Computed values

Calculations on Zn3InGaN4 in P1 with r2SCAN yield a unit cell volume (Z = 4) of 473.0 Å³.
Calculations on ScC2 in P6/mmm with MACE-MPA-0 (machine-learned potential) (remark: doubtful: it relaxed to a cell whose proportions differ from the given one's by over 8%) yield a unit cell volume of 24.17 Å³ and a number of atoms in the cell of 3.
Calculations on NbNi7 in P-6m2 with PBEsol yield a unit cell volume (8 atoms) of 89.16 Å³.
Calculations on Ag3Al4 in C2/m with r2SCAN yield a unit cell volume (14 atoms) of 231.6 Å³.
Calculations on Rb2CdCl2Br2 in I4/mmm with PET-OMAD-S+D3(BJ) (machine-learned potential) yield a unit cell volume of 433.1 Å³ and a number of atoms in the cell of 14.
Calculations on Sc4AlInN6 in Pm with r2SCAN yield a unit cell volume (Z = 1) of 133.3 Å³.
Calculations on Ni2InSn3 in P42/mcm with PBEsol yield a unit cell volume of 234.5 Å³ and a number of atoms in the cell of 12.
With PBE, we obtain for TiPdSi2 in P21/m a unit cell volume (8 atoms) of 121.8 Å³.
With r2SCAN+U, we obtain for V2O3F4 in P-1 a unit cell volume (Z = 1) of 112.9 Å³.
With PBEsol, we obtain for TiPt7 in I4/mmm a unit cell volume of 238.6 Å³, a number of atoms in the cell of 16 and a volume per atom of 14.92 Å³.
With r2SCAN, we obtain for CaIr3Ga4 in P4/mmm a unit cell volume of 142.8 Å³ and a number of formula units Z of 1.
Calculations on Ba2Ag2HfS5 in P-1 with PBEsol yield a unit cell volume (10 atoms) of 228.8 Å³.
Calculations on AuOF in C2/c with r2SCAN+D4 yield a unit cell volume of 347.3 Å³ and a number of formula units Z of 8.
Calculations on Co3CuAl4 in P4/mmm with optPBE-vdW yield a unit cell volume of 96.69 Å³, a number of atoms in the cell of 8 and a volume per atom of 12.09 Å³.
Calculations on chalcopyrite CuBS2 with LDA yield a unit cell volume of 216.1 Å³, a number of formula units Z of 4 and a volume per atom of 13.51 Å³.
Calculations on GeTaN3 in Pmn21 with r2SCAN yield a unit cell volume (10 atoms) of 122.6 Å³.